SevenNet-0 (machine-learned potential) gives Mg₃Sr₂O₅ in #71 a volume of the unit cell of 266.9 Å³ and a number of atoms in the cell of 20. r²SCAN predicts that In₅GaAs₂Bi₄ in #5 has a volume of the unit cell (24 atoms) of 810.0 Å³. PET-MAD-S 1.6 (machine-learned potential) predicts that V₃HfC₂N₂ in #47 has a volume of the unit cell of 78.06 Å³, a number of formula units Z of 1 and a volume per atom of 9.758 Å³. r²SCAN+D3(BJ)+SOC gives AlZnRbBr₆ in #149 a volume of the unit cell of 288.4 Å³ and a number of formula units Z of 1. r²SCAN predicts that La2WO6 in Pbca has a volume of the unit cell (Z = 8) of 1044 Å³ and a volume per atom of 14.50 Å³. r²SCAN gives CoCu₂Ba₂O₂Se₂ in #139 (remark: doubtful: the run may have ended in a false, metastable or unconverged electronic or spin state) a volume of the unit cell (18 atoms) of 332.0 Å³. BEEF-vdW gives Sr₃BaSbBr₅ in #44 a volume of the unit cell of 788.9 Å³, a number of formula units Z of 2 and a volume per atom of 39.45 Å³. r²SCAN predicts that InZr₃C in #221 has a volume of the unit cell of 95.30 Å³, a number of formula units Z of 1 and a volume per atom of 19.06 Å³. r²SCAN+U predicts that MoCeCaO₆ in #2 has a volume of the unit cell (18 atoms) of 233.3 Å³ and a volume per atom of 12.96 Å³. GGA-PBEsol predicts that FePb₂O₂F₂ in #139 has a volume of the unit cell (Z = 2) of 209.1 Å³ and a volume per atom of 14.93 Å³. vdW-DF2 predicts that Nb₂Pb₃O₈ in #166 has a volume of the unit cell (hexagonal axes, 39 atoms) of 684.0 Å³. GGA-PBEsol gives RhMo in #187 a volume of the unit cell (2 atoms) of 28.59 Å³ and a volume per atom of 14.30 Å³. HSE predicts that SnNiRhCd in #216 has a volume of the unit cell of 251.1 Å³ and a number of formula units Z of 4. r²SCAN gives Al₂MnV in #123 (remark: doubtful) a volume of the unit cell of 55.82 Å³ and a number of formula units Z of 1. r²SCAN+rVV10 predicts that C17H9ClN2O2 in P-1 has a volume of the unit cell (Z = 2) of 646.7 Å³. GGA-PBE predicts that IrThAs in #216 has a volume of the unit cell (12 atoms) of 284.5 Å³. PET-OMat-S (machine-learned potential) predicts that Sr2AuAs in R-3m has a volume of the unit cell (hexagonal axes, Z = 3) of 400.4 Å³ and a volume per atom of 33.37 Å³. GGA-PBEsol predicts that Na2HgI4 in P-42m has a volume of the unit cell (7 atoms) of 294.6 Å³. GGA-PBEsol gives Cu₂Ca₃ in #164 a volume of the unit cell (5 atoms) of 128.6 Å³. r²SCAN gives CoLuB₄ in #65 a volume of the unit cell of 216.0 Å³, a number of formula units Z of 4 and a volume per atom of 9.000 Å³. LDA predicts that Al₃In₂NP₄ in #160 has a volume of the unit cell (hexagonal axes) of 593.6 Å³ and a number of formula units Z of 3. LDA predicts that InLaSiGe in #156 has a volume of the unit cell of 184.3 Å³, a number of atoms in the cell of 8 and a volume per atom of 23.04 Å³. r²SCAN+D3(BJ)-ATM gives ZnCu₂Sc₃ in #123 a volume of the unit cell of 103.2 Å³ and a number of formula units Z of 1. SevenNet-l3i5 (machine-learned potential) predicts that BiCuTi in #194 (remark: doubtful: it relaxed to a cell whose proportions differ from the given one's by over 8%) has a volume of the unit cell (Z = 2) of 111.0 Å³. vdW-DF3-opt2 gives SnCaS₂ in #123 (remark: doubtful: the k-mesh, or the interpolation on it, may be too coarse) a volume of the unit cell of 94.07 Å³, a number of formula units Z of 1 and a volume per atom of 23.52 Å³. GGA-PBE gives Al₂Pd₂Sm in #139 a volume of the unit cell of 198.2 Å³, a number of atoms in the cell of 10 and a volume per atom of 19.82 Å³. r²SCAN gives MgCaBaTe₃ in #63 a volume of the unit cell of 839.5 Å³, a number of formula units Z of 4 and a volume per atom of 34.98 Å³. MACE-MPA-0 (machine-learned potential) predicts that AgCs₂Cl in #63 has a volume of the unit cell (Z = 4) of 752.0 Å³. r²SCAN+rVV10 gives ZnCu₂GeTe₃Se in #8 a volume of the unit cell (Z = 2) of 406.1 Å³. GGA-PBE gives MnP-type molybdenum monoarsenide a volume of the unit cell of 131.4 Å³ and a number of atoms in the cell of 8. LAK predicts that Ge₃Si₅ in #38 has a volume of the unit cell of 346.8 Å³ and a number of formula units Z of 2. r²SCAN gives Ag3OsBr2F6 in C2/m a volume of the unit cell of 448.3 Å³ and a number of atoms in the cell of 24.